DFT results

crystal; symmetry; theory; remark; enthalpy of formation [eV/atom]; expt.
Na2SnO2 (sodium stannite); P21/c, No. 14; r2SCAN+rVV10; -; -1.48; -
MgCd2Te3; P3m1, No. 156; r2SCAN; doubtful: it includes the strain energy of another functional's geometry; -0.73; -
LiMoF6; P-1; r2SCAN+U; -; -2.82; -
Na5LiB2P4; P-1, No. 2; r2SCAN+rVV10; -; -0.48; -
TiMoBC; Cmcm, No. 63; r2SCAN+rVV10; -; -0.79; -
Zr6AgAu; Pm-3; r2SCAN; -; -0.19; -
YFeAsN; Cmcm, No. 63; r2SCAN; -; -0.91; -
La2AgSBr5; Cm, No. 8; r2SCAN; -; -1.91; -
Rb2SiF6 (rubidium fluorosilicate); P-3m1, No. 164; HSE06; -; -3.28; Rb2SiF6 (Fm-3m): formation enthalpy = -2838 kJ/mol (single crystal, 298 K)
Li3BeBrF4; R3m, No. 160; r2SCAN; -; -2.91; -
LiAlO2 (lithium aluminum oxide); P63mc, No. 186; r2SCAN; -; -2.94; LiAlO2 (phase not stated): formation enthalpy = -1188.7 kJ/mol (298 K)
RbGeI3; Cc; r2SCAN+rVV10; -; -0.88; -
MnFeSiO4; Cmc21; r2SCAN+U; -; -2.33; -
Y2ScO3Br3; C2/m; r2SCAN; -; -3.15; -
PbSnTe4; P3m1; r2SCAN+rVV10; -; -0.12; -
PaN2; C2/m; r2SCAN; -; -1.63; -